Q: What does r2SCAN+rVV10 and r2SCAN give for Mg3TeSe2 [Cc]?
A: The electron Frohlich coupling is 0.635, the electron polaron binding is 26 meV, the electron polaron mass is 0.23 m_e and the mean longitudinal polar phonon is 40 meV.

Task: estimate the r2SCAN+U result for MnSe<sub>2</sub>O<sub>5</sub> [Pbcn].
Answer: net moment 0.0 μB per atom